Computed values

| crystal | symmetry | theory | unit cell volume (16 atoms) [Å³] | volume per atom [Å³] |
|---|---|---|---|---|
| BaO$_{3}$ | Aea2, No. 41 | r2SCAN | 267.8 | 16.74 |